## PdCsF$_4$ [P4/mbm], double counting: following, kelvin: 600
PBEsol+DMFT at 600 K, paramagnetic results
paramagnetic bandgap E$_g$ calculated with DMFT: 0.3 eV
long-time local moment from DMFT: 0.8 μB
largest instantaneous local magnetic moment along one axis from DMFT: 1.18 μB

## calcium ferrate(IV) [P$\bar{1}$], double counting: following, kelvin: 600
PBEsol+DMFT at 600 K, paramagnetic results
paramagnetic bandgap E$_g$ calculated with DMFT: 1.0 eV
maximum persistent local magnetic moment along one axis in the paramagnetic state (DMFT): 3.8 μB
largest instantaneous local magnetic moment along one axis from DMFT: 3.97 μB